First-principles data

When orthorhombic BaYAuTeSe2 (space group No. 63) is calculated with HSE06 + spin-orbit coupling, the equilibrium electron-hole pair density of the undoped crystal at 900 K is 1.3e+16 cm⁻³.

When orthorhombic WCoNiRu (space group No. 47) is calculated with r2SCAN, the magnetic moment is 0.00 μ_B/atom.

We ran r²SCAN+rVV10 on orthorhombic LaGeSb (space group No. 63) and found that its number of 5d electrons per lanthanum atom in filled states is 2.2, its DOS-weighted average of E − EF over occupied La 5d states is -2.41 eV, its number of 4f electrons per lanthanum atom in filled states is 0.2, its DOS-weighted average of E − EF over occupied La 4f states is -1.54 eV, its number of 4s electrons per germanium atom in filled states is 1.4 and its DOS-weighted average of E − EF over occupied Ge 4s states is -8.18 eV.

We ran HSE06 + spin-orbit coupling on hole transport in orthorhombic YNbPt2Sn2 (space group No. 31) and found that its thermoelectric power (TEP) at 900 K with doping of 1e+18 per cubic centimetre is 303 uV/K, its thermoelectric power (TEP) at 900 K with doping of 1e+19 per cubic centimetre is 468 uV/K, its thermoelectric power (TEP) at 900 K with doping of 1e+20 per cubic centimetre is 280 uV/K and its thermoelectric power (TEP) at 900 K with doping of 1e+21 per cubic centimetre is 114 uV/K.

We ran r²SCAN+U on trigonal NaAlVCl6 (space group No. 163) and found that its E_hull is 26 meV per atom and its volumetric mass density is 2.54 g cm⁻³.

When BaCeAgTe2Se (space group Cmcm) is calculated with r²SCAN+rVV10, the shortest Ag–Se bond length is 2.71 Å, the shortest Ag–Te bond length is 2.79 Å, the shortest Ce–Se bond length is 3.00 Å and the shortest Ba–Se bond length is 3.30 Å.

When BaGdO3 (space group Imma) is calculated with r2SCAN, the magnitude of the Gd quadrupole coupling constant is 116 MHz and the max. NQR freq. (Gd) is 59.2 MHz.

When glassy zirconium tantalum oxide (Ta/(Zr+Ta) = 0.4) is calculated with r²SCAN with HSE06's shift (remark: a learned potential made the glass), the computed optical band gap (Tauc) is 4.789 eV and the refractive index n at λ = 633 nm is 2.186.

We ran r²SCAN + spin-orbit coupling on tetragonal FePd3Pt12 (space group No. 123) and found that its MCA constant is -0.76 MJ/m³, its magnetocrystalline anisotropy energy is -1.1 meV per magnetic atom and its net spin magnetization is 0.37 T.

When Fm-3m Ag(110) on P-3m1 CaZn2As2(0001) is calculated with r²SCAN+rVV10 (remark: this method failed a lab check: work of separation), the ideal work of separation (W_sep) is 1.27 J/m^2.

When Sc4Pt2AgAu (space group R-3m) is calculated with r2SCAN, the number of 3d electrons per scandium atom in filled states is 1.8, the DOS-weighted average of E − EF over occupied Sc 3d states is -2.59 eV, the number of 5d electrons per platinum atom in filled states is 9.0, the DOS-weighted average of E − EF over occupied Pt 5d states is -3.65 eV, the number of 4d electrons per silver atom in filled states is 9.7 and the DOS-weighted average of E − EF over occupied Ag 4d states is -5.63 eV.

We ran HSE06 on the (11-20) trigonal Ba2Mg12Sn7 surface (space group No. 147) (top layer a half-occupied layer of Ba2Sn, then Mg, from the bulk band edges) and found that its surface ionization potential is 3.09 eV.

When cubic VOs (space group No. 221) is calculated with r2SCAN, the wavelength of the reflectance dip is 450 nm and the reflectance at the dip is 54 %.

When monoclinic NiPt2Ge3 (space group No. 12) is calculated with r2SCAN, the shortest Ni–Ge bond length is 2.43 Å and the shortest Pt–Ge bond length is 2.52 Å.

When FeC2N2S2 (space group C2/m) (-0.75% uniaxial strain along [100]) is calculated with rVV10 (remark: not the ground state), the frequency of the lowest Γ-point optical mode (negative values denote imaginary frequencies) is 113.3 1/cm.

When monoclinic Cs2HSeI (space group No. 11) is calculated with r2SCAN, the frequency of the lowest Γ-point optical mode (negative values denote imaginary frequencies) is 19.40 1/cm, the orientationally averaged electronic relative permittivity εr,∞ is 2.727 and the polarization-averaged long-wavelength refractive index is 1.651.

We ran r²SCAN+rVV10 on C23H19N3S2 (space group C2) and found that its E_f is 0.02 eV per atom.

When rhombohedral phosphorus oxynitride (space group No. 155) is calculated with r2SCAN, the average volume per atom is 14.1 Å3/atom.

We ran r²SCAN+rVV10 on C15H26O3S (space group P1) and found that its single-crystal elastic constant C24 is 0.8 GPa, its single-crystal elastic constant C25 is 2.3 GPa, its single-crystal elastic constant C26 is -3.3 GPa, its single-crystal elastic constant C34 is 5.9 GPa, its single-crystal elastic constant C35 is -5.3 GPa and its single-crystal elastic constant C36 is -2.8 GPa.

We ran r2SCAN on monoclinic ZnIn3Sn (space group No. 14) and found that its Fermi-level DOS including spin-orbit effects is 0.40 per eV per atom.

When monoclinic Fe2Sb3Se (space group No. 6) is calculated with r2SCAN, the bulk resistivity times mean free path along the axis where the product is largest is 61.8 ×10⁻¹⁶ Ω m² and the transport spin polarization Pt is -4 %.

When orthorhombic perovskite lanthanum chromite is calculated with r²SCAN + spin-orbit coupling, the Cr orbital moment for magnetization along the b axis is -0.023 Bohr magnetons.

When cubic MgAg(100) grown on orthorhombic Fe3Al2Si4(021) is calculated with r²SCAN+rVV10, the ideal work of separation (W_sep) is 2.29 J/m^2, the shortest distance across the interface is 2.50 Å and the contact potential Vc is -0.15 eV.

When glassy SiMgON (33.6 at.% Si, 2.9 at.% Mg, 50.1 at.% O and 13.3 at.% N) is calculated with a learned potential, the specific mass is 2.467 g cm⁻³, the number density n is 74.138 atoms/nm³ and the ⟨CN_cation⟩ is 4.042.